DFT results

| formula | space group | method | result |
|---|---|---|---|
| Mg2CoIr5B2 | P4/mbm | DFT (r2SCAN) | average Mg Bader charge 1.66 e; average Co Bader charge 0.49 e; average Ir Bader charge -0.83 e; average B Bader charge 0.16 e |
| Cd3Zn2TeSe4 | Imm2, orthorhombic | r²SCAN+rVV10 | average Cd Bader charge 0.74 e; average Zn Bader charge 0.84 e; average Te Bader charge -0.62 e; average Se Bader charge -0.82 e |
| Mg2Pd4Cu2B | I4/mmm, tetragonal | DFT (r2SCAN) | average Mg Bader charge 1.61 e; average Pd Bader charge -0.78 e; average Cu Bader charge -0.09 e; average B Bader charge 0.09 e |
| C12H30I4N2 | C2/m, monoclinic | r²SCAN+rVV10 | average C Bader charge 0.16 e; average H Bader charge 0.06 e; average N Bader charge -1.05 e; average I Bader charge -0.37 e |
| NaGeS2 | P2/m, monoclinic | DFT (r2SCAN) | average Na Bader charge 0.86 e; average Ge Bader charge 1.04 e; average S Bader charge -0.95 e |
| C10H8N4I4 | P-1, triclinic | r²SCAN+rVV10 | average C Bader charge 0.29 e; average H Bader charge 0.12 e; average N Bader charge -0.89 e; average I Bader charge -0.06 e |
| RuIr3Si2 | Pmc21, orthorhombic | DFT (r2SCAN) | average Ru Bader charge -0.20 e; average Ir Bader charge -0.85 e; average Si Bader charge 1.38 e |
| Sr3MgZn2 | P4/mmm, tetragonal | DFT (r2SCAN) | average Sr Bader charge 1.19 e; average Mg Bader charge -0.91 e; average Zn Bader charge -1.33 e |
| FeCo4Ir | P4/mmm, tetragonal | DFT (r2SCAN) | average Fe Bader charge 0.26 e; average Co Bader charge 0.09 e; average Ir Bader charge -0.61 e |
| BaAsN | C2/m, monoclinic | r²SCAN+rVV10 | average Ba Bader charge 1.34 e; average As Bader charge -1.14 e; average N Bader charge -0.20 e |
| BaAg2Se2 | C2/c, monoclinic | r²SCAN+rVV10 | average Ag Bader charge 0.23 e; average Ba Bader charge 1.46 e; average Se Bader charge -0.96 e |
| MgTi5Pt6 | Immm, orthorhombic | DFT (r2SCAN) | average Mg Bader charge 1.61 e; average Ti Bader charge 1.42 e; average Pt Bader charge -1.45 e |
| TaMoGaC | P-3m1, trigonal | DFT (r2SCAN) | average Ta Bader charge 1.34 e; average Mo Bader charge 0.86 e; average Ga Bader charge -0.46 e; average C Bader charge -1.74 e |
| Ag2RuF6 | C2/m | DFT (r2SCAN) | average Ag Bader charge 0.84 e; average Ru Bader charge 2.19 e; average F Bader charge -0.65 e |
| Pt3In | P63/mmc | DFT (r2SCAN) | average Pt Bader charge -0.38 e; average In Bader charge 1.13 e |
| Mg3Pd2Au2 | C2/m | DFT (r2SCAN) | average Mg Bader charge 1.59 e; average Pd Bader charge -1.03 e; average Au Bader charge -1.36 e |